Calculated properties

| Compound | Symmetry | System | Functional | Remark | Result |
|---|---|---|---|---|---|
| ZnGa2O4 | Imma | Al on Zn's site | r2SCAN with HSE06 band edges | further charges may be stable | (+1/0) CTL above the VBM 3.34 eV; (+1/0) CTL below the CBM 0.03 eV |
| C10H14Cl2N4OZn | P-1 | - | r2SCAN+rVV10 | - | ΔHf -0.2 eV per atom |
| Heusler Rh2NiSn | - | iron-on-nickel substitution (Fe_Ni), 1 in every 8 substituted | DFT (PBEsol) | - | DOS near EF (about ±0.4 eV) 1.209 states/eV per atom; near-EF spin polarization -44.20 %; total magnetization of the cell 10.03 μB; maximum local spin moment 3.263 μB |
| Ba6Tc2ON6 | R-3 | - | r2SCAN meta-GGA | - | volume 22 Å³ per atom |
| Ag7ZnGa2Sn2 | Cmmm | - | r2SCAN meta-GGA | - | intraband plasma frequency 7.22 eV; Fermi-surface rms average of vF 11.1 ×10⁵ m/s; product of resistivity and mean free path 10.8 ×10⁻¹⁶ Ω m²; minimum plasma energy ħω_p 6.67 eV; ωp,max 8.04 eV; product of bulk resistivity and mean free path (ρ0λ) along the optimal axis 9.00 ×10⁻¹⁶ Ω m² |
| FrNa5P2 | Immm | - | r2SCAN meta-GGA | - | r2SCAN band gap before spin-orbit correction 0.31 eV |
| Sc3IrGe3 | Cmcm | - | r2SCAN meta-GGA | - | ε2^inter(3 eV) 13; ε2^inter(5 eV) 12 |
| dicalcium nitride | R-3m | - | vdW-DF3-opt2 | - | isotropic modulus of rigidity 16.6 GPa; polycrystalline Young's modulus E 43.3 GPa; isotropic Poisson's ratio 0.306; elastic stiffness c11 106 GPa; elastic stiffness c12 29.1 GPa; elastic stiffness c13 6.9 GPa |
| Na2LiAgCl4 | Imma | - | r2SCAN meta-GGA | - | formation energy relative to the convex hull 19 meV atom⁻¹; atomisation energy per atom 3.18 eV per atom; ρ 3.03 g cm⁻³ |
| HfNbN2 | Fd-3m | - | DFT (PBEsol) | - | modulus of elasticity in shear 165 GPa; elastic modulus (E) 419 GPa |
| silver bismuth sulfide | R-3m | conduction electrons | r2SCAN with spin–orbit coupling | The undoped crystal's own electrons and holes change the coefficient by 10 μV/K or more up to 10¹⁹ per cm³ at 600 K and up to 10²⁰ at 900 K, and the second set's often at heavier doping and lower temperature too. Those values, of which some even have their sign reversed, hang on the gap, and on giving electrons and holes the same relaxation time. r2SCAN usually makes a gap too narrow. HSE06 gives these bands a gap of 0.67 eV | S (300 K, doping 1e+18 cm⁻³) -402 μV/K; S (300 K, doping 1e+19 cm⁻³) -224 μV/K; S (300 K, doping 1e+20 cm⁻³) -87 μV/K; S (300 K, doping 1e+21 cm⁻³) -34 μV/K |
| GdCo4B | P6/mmm | - | r2SCAN meta-GGA | - | ε2^inter(3 eV) 15; ε2^inter(5 eV) 7.5 |